{"compound": "ordered In0.75Ga0.25Sb0.25As0.75", "space_group": "Pm, No. 6", "method": "PBE", "unit cell volume [Å³]": 237.8, "number of atoms in the cell": 8}
{"compound": "CsMnAcBr6", "space_group": "P-31c", "method": "r²SCAN+U+rVV10", "volume of the unit cell (Z = 2) [Å³]": 742.3}
{"compound": "Pt9FeW2", "space_group": "P4/mmm, No. 123", "method": "r2SCAN", "unit cell volume (12 atoms) [Å³]": 181.7, "volume per atom [Å³]": 15.14}
{"compound": "BaZn3Si", "space_group": "R3m", "method": "LDA", "unit cell volume (hexagonal axes, Z = 3) [Å³]": 317.4, "volume per atom [Å³]": 21.16}